DFT results

r2SCAN+rVV10 predicts that Ba2RhPtN (space group P4/mmm) has a unit cell volume of 119.2 Å³ and a number of atoms in the cell of 5.